{"compound": "P63/mcm Nb5N6(10-12) on R-3c AlF3(01-12)", "method": "r2SCAN+rVV10", "shortest film–substrate distance [Å]": 1.95, "interfacial dipole energy [eV]": -2.48}
{"compound": "AlGaN (Al content 50%)/AlGaN (Al content 12.5%) heterojunction, strained to GaN (0001)", "method": "HSE06 with spin–orbit coupling", "remark": "this method failed a lab check: barrier for holes", "valence band offset ΔEv (positive if lower in Al0.125Ga0.875N) [eV]": -0.230}
{"compound": "K2Li2ZrSe4", "space_group": "C2/m", "method": "r2SCAN+D3(BJ)-ATM", "remark": "doubtful", "hole effective mass (harmonic mean over directions) [m_e]": 0.608}
{"compound": "Pt2Cd2SeTe3", "space_group": "I4/mmm", "method": "PBEsol", "average volume per atom [Å3/atom]": 22.4}
{"compound": "tellurohauchecornite (BiNi9TeS8)", "method": "r²SCAN", "Te 5s-band center vs. EF (occupied states) [eV]": -12.51, "Te 5p PDOS per atom integrated over occupied states": 4.3, "Te 5p-band center vs. EF (occupied states) [eV]": -4.52, "S 3p PDOS per atom integrated over occupied states": 4.6, "S 3p-band center vs. EF (occupied states) [eV]": -5.02}
{"compound": "MgCd4O5", "space_group": "I4/mmm", "method": "r²SCAN", "remark": "has imaginary modes", "electronic part of the relative permittivity (εel)": 5.19, "RI": 2.28, "birefringence": 0.039, "reflectance R (hν < Eg)": 0.152, "electronic dipole polarizability [Å³ per formula unit]": 17.3, "maximum polar LO phonon wavenumber [1/cm]": 613}
{"compound": "CdGeO3 ilmenite", "space_group": "R-3", "method": "r²SCAN", "B0 [GPa]": 176}
{"compound": "SrTiSn3", "space_group": "P6_3/mmc", "method": "r²SCAN", "average volume per atom [Å3/atom]": 26.6}
{"compound": "C12H18Fe3N4O18", "space_group": "P-1", "method": "HSE06", "size of the largest magnetic moment inside any iron atomic sphere [Bohr magnetons]": 3.48}
{"compound": "C8H22I4N2Pb", "space_group": "P2_1/c", "method": "r2SCAN+rVV10", "mdh* [m_e]": 1.2, "Nv at 300 K [cm^-3]": 3.2e+19, "energy spacing of the two uppermost valence bands [eV]": 0.40}
{"compound": "Ba2GaSnP", "space_group": "P2_1/m", "method": "r2SCAN with spin–orbit coupling", "remark": "The undoped crystal's own electrons and holes change the coefficient by 10 μV/K or more up to 10¹⁹ per cm³ at 300 K, up to 10²⁰ at 600 K and up to 10²⁰ at 900 K, and the second set's often at heavier doping and lower temperature too. Those values hang on the gap, and on giving electrons and holes the same relaxation time. r2SCAN usually makes a gap too narrow. HSE06 gives these bands a gap of 0.25 eV", "S (undoped, highest-σ direction, 300 K) [uV/K]": 100, "S (undoped, highest-σ direction, 600 K) [uV/K]": 86, "S (undoped, highest-σ direction, 900 K) [uV/K]": 68, "undoped Seebeck coefficient along the second-best conducting direction at 300 K [uV/K]": -155, "undoped Seebeck coefficient along the second-best conducting direction at 600 K [uV/K]": -114, "undoped Seebeck coefficient along the second-best conducting direction at 900 K [uV/K]": -94}
{"compound": "naphthalene (C10H8)", "system": "external pressure of 1 GPa", "method": "rVV10", "lowest optical phonon frequency at Γ (imaginary shown as negative) [1/cm]": 69.90}
{"compound": "CuZn4", "space_group": "I4/m", "method": "r²SCAN", "B0 [GPa]": 108}
{"compound": "SrFeBP2O8(OH)2", "space_group": "C2/c", "method": "r2SCAN+U", "C44 [GPa]": 49.7, "C55 [GPa]": 48.6, "C66 [GPa]": 51.8, "C15 [GPa]": 4.9, "C25 [GPa]": -25.7, "C35 [GPa]": -8.4}
{"compound": "Ca(SCN)2", "space_group": "C2/c", "system": "substitutional oxygen on the nitrogen site", "method": "r2SCAN with HSE06 band edges", "(+/-) transition level above the valence band [eV]": 2.21, "(+/-) transition level below the conduction band [eV]": 2.38, "(-/2-) double acceptor level above the valence band [eV]": 3.92, "(-/2-) double acceptor level below the conduction band [eV]": 0.68}
{"compound": "Y6CuAg5", "space_group": "Immm", "method": "r²SCAN", "remark": "metallic, and in good metals electrons carry most of the heat", "bulk modulus divided by modulus of rigidity": 2.40, "longitudinal sound velocity [km s⁻¹]": 4.09, "shear-wave speed cs [km s⁻¹]": 2.12, "Debye sound velocity vD [km s⁻¹]": 2.37, "Debye temperature [K]": 247, "κph,min [W m⁻¹ K⁻¹]": 0.57}
{"compound": "MgS", "space_group": "R3m", "system": "n-type conduction", "method": "r2SCAN with spin–orbit coupling", "Seebeck coefficient S at T = 300 K and doping concentration 1e+18 cm⁻³ [uV/K]": -331, "Seebeck coefficient S at T = 300 K and doping concentration 1e+19 cm⁻³ [uV/K]": -149, "Seebeck coefficient S at T = 300 K and doping concentration 1e+20 cm⁻³ [uV/K]": -42}
{"compound": "YPd15Bi4", "space_group": "P4/mmm", "method": "r²SCAN", "absorption cross section per unit volume of a small sphere in water from 400 to 700 nm [μm²/μm³]": 13, "absorption cross section per unit volume of a small sphere in water from 700 to 1350 nm [μm²/μm³]": 4.2}
{"compound": "Mg2Ir5ZnP2", "space_group": "P4/mbm", "method": "r²SCAN", "average Bader charge of Mg [e]": 1.68, "average Bader charge of Ir [e]": -0.74, "average Bader charge of Zn [e]": 0.45, "average Bader charge of P [e]": -0.04}
{"compound": "Ba2GaTiS5", "space_group": "Cmc2_1", "method": "r2SCAN+rVV10", "band gap pressure coefficient [meV/GPa]": -12.3, "theoretical band gap volume deformation potential [eV]": 0.61, "theoretical volume deformation potential of the minimum direct band gap [eV]": 0.82, "log-log slope of magnetic moment versus volume": 0.16, "inverse volume compressibility [GPa]": 49.4}
{"compound": "AgMgVSO3", "space_group": "P1", "method": "PBEsol", "remark": "without LO-TO splitting", "highest-frequency Γ mode without LO–TO splitting [1/cm]": 833}
{"compound": "AlB2-type BaGa2", "method": "r²SCAN", "calculated density [g cm⁻³]": 5.309, "⟨dNN⟩ [Å]": 2.904, "unit cell dimension a [Å]": 4.411, "lattice parameter c [Å]": 5.137, "mean distance d_avg of the 12 nearest atoms from the Ba site [Å]": 3.617, "expt.": "a = 4.429, c = 5.076 Å (AlB2 type)"}
{"compound": "InBr2I", "space_group": "P-1", "system": "at 2 GPa", "method": "HSE06+D3(BJ)", "theoretical minimum vertical band gap [eV]": 3.150}
{"compound": "CsKTiF6", "space_group": "P312", "method": "HSE06+BSE", "Eb^exc of the direct-exciton ground state [eV]": 4.123, "lowest bright exciton energy [eV]": 4.196, "589 nm refractive index with excitonic contributions included": 1.526}